Calculated properties

* YCuP2S6 [#4]: r²SCAN unit cell volume 451.0 Å³, number of atoms in the cell 20, volume per atom 22.55 Å³
* Ag3GaSiO5 [#15]: r²SCAN cell volume V 1106 Å³, number of atoms in the cell 80, volume per atom 13.82 Å³
* BaCaAsH [#186]: r2SCAN+rVV10 volume of the conventional unit cell 223.3 Å³, number of formula units Z 2, volume per atom 27.91 Å³
* Cd2BiPS6 [#36]: SevenNet-0+D3(BJ) (machine-learned potential) cell volume V 895.4 Å³, number of formula units Z 4
* cesium gold hydride Cs2AuH2 [#64]: r2SCAN+rVV10 cell volume V 753.2 Å³, number of atoms in the cell 20, volume per atom 37.66 Å³
* Ge2SiO6 [#72]: HSE06 cell volume V 558.0 Å³, number of atoms in the cell 36
* rubidium thallium aluminum fluoride Rb2TlAlF6 [#225]: r²SCAN volume of the unit cell 700.0 Å³, number of formula units Z 4
* V-Co-Mg compound V2CoMg [#216]: BEEF-vdW cell volume (Z = 4) 223.2 Å³